DFT results

At the r2SCAN+rVV10 level, Cmcm BaPd(111) on Fm-3m MgS(100) shows a minimum interfacial distance of 2.51 Å and an interface dipole potential of -0.338 eV.

According to r2SCAN with HSE06 band edges, substitutional Nb on the Ti site (Nb_Ti) in ilmenite-type ZnTiO3 has a number of unpaired electrons (q = +1) of 0.00 and a number of unpaired electrons (q = 0) of 1.

At the r2SCAN meta-GGA level, FeMo2Se4 (space group P-1) shows an effective mass of holes in a direction inclined at 21° to [10−1] of 0.33 m₀, an effective mass of holes in a direction inclined at 25° to [1−11] of 0.61 m₀ and a hole effective mass at 18° from the normal to the ac plane of 2.2 m₀.

According to r2SCAN meta-GGA, AuCoO2 (space group P63/mmc) (uniaxial ε_[0001] = -2.25%, ε⊥ = 0) has a strain energy of 8.532 meV atom⁻¹ and a uniaxial tensile stress (negative in compression) of -11.48 GPa.

At the r2SCAN+rVV10 shifted to the HSE06 gap level, KPuSe2 (space group R-3m) shows a long-wavelength index of refraction of 2.27, an electronic part of the relative permittivity (εel) of 5.17, a refractive index n (λ = 589 nm) of 2.47, an optical birefringence (λ → ∞) of 0.266, a refractive-index anisotropy at 589 nm of 0.446 and an E_onset (direct absorption, α = 1/μm) of 2.39 eV.

According to r2SCAN meta-GGA, TiCrRuAl (space group F-43m) has a theoretical Eg^dir of 0.40 eV.

According to r2SCAN meta-GGA, Rb2ZrCl2I4 (space group C2/m) (+1.5% biaxial strain in the (001) plane, other dimensions held) has a theoretical minimum direct energy gap of 2.340 eV.

According to r2SCAN with spin–orbit coupling, holes in SrBi6O4(PO4)4 (space group P-1) (remark: The holes are so heavy that they may hop rather than move in bands, which the calculation assumes) has a thermopower at 900 K for a doping level of 1e+18 cm⁻³ of 812 uV/K, a thermopower at 900 K for a doping level of 1e+19 cm⁻³ of 613 uV/K, a thermopower at 900 K for a doping level of 1e+20 cm⁻³ of 415 uV/K and a thermopower at 900 K for a doping level of 1e+21 cm⁻³ of 216 uV/K.